Simulation summary

We ran r2SCAN+rVV10 on MgAs2O6 (P-31m) and found that its volume of the conventional unit cell is 88.74 Å³ and its number of formula units Z is 1.

When Sr2H3I (P-3m1) is calculated with GGA-PBE, the volume of the conventional unit cell (6 atoms) is 120.1 Å³.

When Co10NiCu (P3m1) is calculated with EAM (force field), the volume of the conventional unit cell is 134.0 Å³ and the number of atoms in the cell is 12.

When hcp nickel (P6_3/mmc) is calculated with LDA, the volume of the conventional unit cell (2 atoms) is 20.21 Å³ and the volume per atom is 10.11 Å³.

We ran BEEF-vdW on Bi3AuCu2Ba6 (Immm) and found that its volume of the conventional unit cell (Z = 2) is 900.9 Å³.

When Sn2Rh3Ge2 (I2_13) is calculated with r²SCAN, the volume of the conventional unit cell is 487.5 Å³, the number of formula units Z is 4 and the volume per atom is 17.41 Å³.

When AuLiB2Si2 (P-3m1) is calculated with GGA-PBE, the volume of the conventional unit cell is 81.09 Å³ and the number of atoms in the cell is 6.

We ran r²SCAN on SnSi3 (Pm-3m) and found that its volume of the conventional unit cell is 72.72 Å³ and its number of atoms in the cell is 4.

When GeSb3AsTe4 (P3m1) is calculated with r2SCAN+D4, the volume of the conventional unit cell is 265.1 Å³, the number of atoms in the cell is 9 and the volume per atom is 29.46 Å³.

When MoTiCN (P3m1) is calculated with PET-OMAD-S (machine-learned potential), the volume of the conventional unit cell (8 atoms) is 80.03 Å³.

When Cs2ZnSnSe4 (I-42m) is calculated with r2SCAN+D3(BJ)+SOC, the volume of the conventional unit cell (16 atoms) is 508.1 Å³ and the volume per atom is 31.75 Å³.

We ran GGA-PBEsol on Fe3Se (Cmcm) and found that its volume of the conventional unit cell is 194.2 Å³ and its number of atoms in the cell is 16.

When Mo3W2NbS6Se6 (P-62m) is calculated with GFN1-xTB (tight binding), the volume of the conventional unit cell is 323.6 Å³, the number of formula units Z is 1 and the volume per atom is 17.98 Å³.

When orthorhombic antimony(III) selenide (Pnma) is calculated with MACE-MPA-0+D3(BJ) (machine-learned potential), the volume of the conventional unit cell is 547.5 Å³, the number of formula units Z is 4 and the volume per atom is 27.38 Å³.

We ran SevenNet-0 (machine-learned potential) on TiRuCN (R3m) and found that its volume of the conventional unit cell (hexagonal axes, Z = 3) is 124.3 Å³.

When TaWSSe3 (P-3m1) is calculated with rVV10, the volume of the conventional unit cell is 257.3 Å³ and the number of formula units Z is 2.

We ran AM05 on Sn5Li2 (P4/mbm) and found that its volume of the conventional unit cell is 325.9 Å³ and its number of formula units Z is 2.

When Ni2Ca2O5 (P4/mmm) is calculated with GGA-PBEsol, the volume of the conventional unit cell is 98.71 Å³ and the number of atoms in the cell is 9.

When Bi5Rh4Ni (P-6m2) is calculated with r2SCAN+rVV10, the volume of the conventional unit cell is 407.8 Å³ and the number of atoms in the cell is 20.

When Ni2Sr2SbAsN (P1) is calculated with MACE-MPA-0 (machine-learned potential), the volume of the conventional unit cell is 143.6 Å³ and the number of formula units Z is 1.

We ran r²SCAN on AuMnTe4 (P2_1/c) and found that its volume of the conventional unit cell (Z = 2) is 330.5 Å³ and its volume per atom is 27.54 Å³.

We ran r²SCAN on Ba3Tc2O9 (R-3m) and found that its volume of the conventional unit cell (hexagonal axes) is 582.5 Å³ and its number of atoms in the cell is 42.

We ran PET-OMat-S (machine-learned potential) on KCuTe (P4/nmm) and found that its volume of the conventional unit cell (6 atoms) is 165.5 Å³.

We ran GGA-PBEsol on GeInSbSe4 (I-4m2) and found that its volume of the conventional unit cell (Z = 2) is 345.9 Å³.

We ran r²SCAN on Al2Ni2Si (Pmmn) and found that its volume of the conventional unit cell is 130.2 Å³ and its number of atoms in the cell is 10.

When Ga6BSb7 (R3m) is calculated with GGA-PBE, the volume of the conventional unit cell (hexagonal axes, 42 atoms) is 1189 Å³.

We ran AM05 on SnGeS3 (P21/c) and found that its volume of the conventional unit cell (20 atoms) is 549.6 Å³ and its volume per atom is 27.48 Å³.

We ran MACE-MPA-0+D3(BJ) (machine-learned potential) on SnLi2GeBr6 (R3) and found that its volume of the conventional unit cell (hexagonal axes) is 824.9 Å³ and its number of formula units Z is 3.

When Al2GaSb3 (I-4m2) is calculated with MACE-MPA-0 (machine-learned potential), the volume of the conventional unit cell (Z = 2) is 358.3 Å³.

When Li2HfBr2I4 (C2/m) is calculated with TM, the volume of the conventional unit cell is 622.5 Å³ and the number of formula units Z is 2.

We ran r2SCAN+rVV10 on NbRbBr6 (F-43m) and found that its volume of the conventional unit cell is 1129 Å³ and its number of formula units Z is 4.

When Cr2VO7 (P21) is calculated with r2SCAN+U, the volume of the conventional unit cell is 299.4 Å³ and the number of atoms in the cell is 20.